Formula, Symmetry, Theory, Result
nickel trifluoride, "R-3, #148", r²SCAN+U, cell volume V (hexagonal axes) 257.0 Å³; number of atoms in the cell 24; volume per atom 10.71 Å³
Al2PSb, "P3m1, #156", PET-OMAD-S (machine-learned potential), conventional cell volume 97.81 Å³; number of atoms in the cell 4